| formula | space group | functional | result | expt. |
|---|---|---|---|---|
| InNa<sub>2</sub>Br<sub>3</sub> | P4/nmm | r²SCAN+rVV10 | ρ<sub>calc</sub> 3.88 g/cm³; E<sub>hull</sub> (compound itself excluded from the hull) 37 meV/atom; atomization energy per atom 2.97 eV atom⁻¹ | - |
| CsPo | P-62m | r²SCAN+rVV10 | ρ<sub>calc</sub> 5.12 g/cm³; atomization energy per atom 2.52 eV atom⁻¹ | - |
| β1-Mg<sub>3</sub>Nd | - | PBE | ρ<sub>calc</sub> 3.53 g/cm³; E<sub>hull</sub> (compound itself excluded from the hull) -34 meV/atom; total density of states (TDOS) at E<sub>F</sub> 0.52 per eV per atom | - |
| tetragonal WO3 | P4/ncc | r2SCAN | ρ<sub>calc</sub> 7.11 g/cm³; E<sub>hull</sub> (compound itself excluded from the hull) 5 meV/atom; atomization energy per atom 6.43 eV atom⁻¹ | WO3 (P21/c): density = 7.16 g/cm³ (specific gravity), cohesive energy = 2439.8 kJ/mol, or 6.3217 eV per atom (atomisation enthalpy at 298 K) |
| Ir<sub>3</sub>LaB<sub>2</sub> | P6/mmm | r2SCAN | ρ<sub>calc</sub> 14.70 g/cm³; atomization energy per atom 6.99 eV atom⁻¹; total density of states (TDOS) at E<sub>F</sub> 0.31 per eV per atom | - |
| C54 titanium digermanide | Fddd | r²SCAN+rVV10 | ρ<sub>calc</sub> 6.82 g/cm³; atomization energy per atom 4.78 eV atom⁻¹; total density of states (TDOS) at E<sub>F</sub> 0.326 per eV per atom | density = 6.69 g/cm³ (TiSi2 type, X-ray) |
| calcium monosulfide | F-43m | r2SCAN | ρ<sub>calc</sub> 1.93 g/cm³; atomization energy per atom 4.66 eV atom⁻¹ | CaS (Fm-3m): cohesive energy = 925 kJ/mol (heats of formation); CaS (oldhamite, cubic, Fm-3m): density = 2.58 g/cm³ |
| NiCaF<sub>6</sub> | R-3 | r²SCAN+U | ρ<sub>calc</sub> 4.02 g/cm³; E<sub>hull</sub> (compound itself excluded from the hull) 14 meV/atom | - |
| Ni3CuAl2 | P-3m1 | r2SCAN | ρ<sub>calc</sub> 7.12 g/cm³; E<sub>hull</sub> (compound itself excluded from the hull) 12 meV/atom; atomization energy per atom 4.65 eV atom⁻¹; total density of states (TDOS) at E<sub>F</sub> 0.54 per eV per atom | - |
| AgHgBr3 | Cc | r²SCAN+rVV10 | ρ<sub>calc</sub> 6.10 g/cm³; E<sub>hull</sub> (compound itself excluded from the hull) 44 meV/atom; atomization energy per atom 2.13 eV atom⁻¹ | - |
| Zr3Rh3AlSn2 | P-62m | PBE | ρ<sub>calc</sub> 8.40 g/cm³; E<sub>hull</sub> (compound itself excluded from the hull) 128 meV/atom; atomization energy per atom 5.75 eV atom⁻¹; total density of states (TDOS) at E<sub>F</sub> 0.93 per eV per atom | - |
| bismuth tellurium chloride | P6<sub>3</sub>mc | vdW-DF3-opt2 | ρ<sub>calc</sub> 6.29 g/cm³; E<sub>hull</sub> (compound itself excluded from the hull) -36 meV/atom | - |
| chromium(III) tantalate | Cmmm | PBE | ρ<sub>calc</sub> 7.43 g/cm³; E<sub>hull</sub> (compound itself excluded from the hull) 35 meV/atom; atomization energy per atom 6.57 eV atom⁻¹ | - |
| RuLiGe | P4/nmm | PBEsol | ρ<sub>calc</sub> 6.23 g/cm³; total density of states (TDOS) at E<sub>F</sub> 1.03 per eV per atom | - |
| Rh<sub>2</sub>BaB<sub>2</sub> | I4/mmm | r2SCAN | ρ<sub>calc</sub> 6.93 g/cm³; E<sub>hull</sub> (compound itself excluded from the hull) -44 meV/atom; atomization energy per atom 5.64 eV atom⁻¹; total density of states (TDOS) at E<sub>F</sub> 0.22 per eV per atom | - |
| potassium ozonide | P2<sub>1</sub> | r2SCAN | ρ<sub>calc</sub> 2.31 g/cm³; E<sub>hull</sub> (compound itself excluded from the hull) 48 meV/atom; atomization energy per atom 3.01 eV atom⁻¹ | - |
| Sr<sub>2</sub>Mn<sub>2</sub>CmO<sub>7</sub> | I4/mmm | r2SCAN | ρ<sub>calc</sub> 7.27 g/cm³; E<sub>hull</sub> (compound itself excluded from the hull) 6 meV/atom; atomization energy per atom 5.63 eV atom⁻¹; total density of states (TDOS) at E<sub>F</sub> 0.08 per eV per atom | - |
| AgLiBr<sub>2</sub> | I4<sub>1</sub>/amd | r²SCAN+rVV10 | ρ<sub>calc</sub> 5.12 g/cm³; E<sub>hull</sub> (compound itself excluded from the hull) 18 meV/atom; atomization energy per atom 3.01 eV atom⁻¹ | - |
| α-caesium lead triiodide | - | r²SCAN+rVV10 | ρ<sub>calc</sub> 4.86 g/cm³; E<sub>hull</sub> (compound itself excluded from the hull) 59 meV/atom; atomization energy per atom 2.79 eV atom⁻¹ | - |
| thallium(I) orthoborate | P6<sub>3</sub>/m | r2SCAN | ρ<sub>calc</sub> 7.94 g/cm³; E<sub>hull</sub> (compound itself excluded from the hull) -44 meV/atom; atomization energy per atom 4.45 eV atom⁻¹ | - |
| Rb3AuS | P63/mmc | r²SCAN+rVV10 | ρ<sub>calc</sub> 4.54 g/cm³; E<sub>hull</sub> (compound itself excluded from the hull) 70 meV/atom; atomization energy per atom 2.65 eV atom⁻¹ | - |
| Lu<sub>3</sub>CsO<sub>5</sub> | Pmmm | r²SCAN+rVV10 | ρ<sub>calc</sub> 8.27 g/cm³; E<sub>hull</sub> (compound itself excluded from the hull) 72 meV/atom; atomization energy per atom 6.61 eV atom⁻¹ | - |
| MnLiF<sub>3</sub> | P-1 | r2SCAN | ρ<sub>calc</sub> 3.48 g/cm³; E<sub>hull</sub> (compound itself excluded from the hull) 36 meV/atom; atomization energy per atom 4.46 eV atom⁻¹ | - |
| Zr<sub>2</sub>AgNaF<sub>11</sub> | P-1 | r2SCAN | ρ<sub>calc</sub> 3.78 g/cm³; E<sub>hull</sub> (compound itself excluded from the hull) 27 meV/atom; atomization energy per atom 5.03 eV atom⁻¹ | - |
| ScKO<sub>2</sub> | R-3m | r²SCAN+rVV10 | ρ<sub>calc</sub> 3.57 g/cm³; E<sub>hull</sub> (compound itself excluded from the hull) -126 meV/atom; atomization energy per atom 5.79 eV atom⁻¹ | density = 3.46 g/cm³ (α-NaFeO2 type, powder) |
| delafossite CuYO<sub>2</sub> | R-3m | PBE | ρ<sub>calc</sub> 4.90 g/cm³; E<sub>hull</sub> (compound itself excluded from the hull) -1 meV/atom; atomization energy per atom 5.87 eV atom⁻¹ | - |
| NaLiPdSe2 | Cmc21 | r2SCAN | ρ<sub>calc</sub> 4.60 g/cm³; E<sub>hull</sub> (compound itself excluded from the hull) 44 meV/atom; atomization energy per atom 3.30 eV atom⁻¹ | - |
| dilithium sulfide | P4/nmm | r2SCAN | ρ<sub>calc</sub> 1.74 g/cm³; E<sub>hull</sub> (compound itself excluded from the hull) 88 meV/atom; atomization energy per atom 3.46 eV atom⁻¹ | Li2S (Fm-3m): density = 1.66 g/cm³, cohesive energy = 3.59 eV per atom (heats of formation) |
| AlLiRb<sub>2</sub>H<sub>6</sub> | Fm-3m | rev-vdW-DF2 | ρ<sub>calc</sub> 2.70 g/cm³; E<sub>hull</sub> (compound itself excluded from the hull) 17 meV/atom | - |
| arsenic(III) oxychloride | P4/nmm | r²SCAN+D4 | ρ<sub>calc</sub> 4.43 g/cm³; E<sub>hull</sub> (compound itself excluded from the hull) 281 meV/atom | - |
| double perovskite MoFeCa<sub>2</sub>O<sub>6</sub> | - | r²SCAN+U | ρ<sub>calc</sub> 4.66 g/cm³; E<sub>hull</sub> (compound itself excluded from the hull) 15 meV/atom | - |
| Cu2MnO3 | Cmc21 | r2SCAN | ρ<sub>calc</sub> 5.55 g/cm³; atomization energy per atom 4.31 eV atom⁻¹; total density of states (TDOS) at E<sub>F</sub> 0.47 per eV per atom | - |